Simulation summary

r2SCAN predicts that Sc2NiSb (space group Amm2, No. 38) (cell parameters taken from Sc2NiAs) has an average DOS within approximately ±0.2 eV of the Fermi level of 0.498 states/eV per atom and a mean Fermi velocity ⟨vF⟩ of 3.358 10⁵ m/s.
LDA predicts that B2 iron monosilicide (-1.5% [001] uniaxial strain) has an average DOS within approximately ±0.2 eV of the Fermi level of 0.377 states/eV per atom, a strain energy of 3.228 meV atom⁻¹ and a uniaxial normal stress (compression negative) of -6.833 GPa.
r2SCAN gives Y2CoNi4Si3 (space group P-4m2, No. 115) (at a pressure of 6 GPa) an average DOS within approximately ±0.2 eV of the Fermi level of 0.615 states/eV per atom, a spin polarization P close to the Fermi level of -11.63 % and a largest on-site spin moment of 1.898 Bohr magnetons.
rMS-RPBEl predicts that Ga3SbTe2 (space group P-3m1, No. 164) has an average DOS within approximately ±0.2 eV of the Fermi level of 0.365 states/eV per atom.